DFT results

Crystal & Space group & Functional & Result \\
\hline
Tl$_2$Fe$_2$Cr$_2$O$_{11}$ & R3m, rhombohedral & r2SCAN+U & net moment 0.00 μB/formula unit \\
CsCl-type YIr & - & RPBE & total magnetic moment per formula unit 0.00 μB \\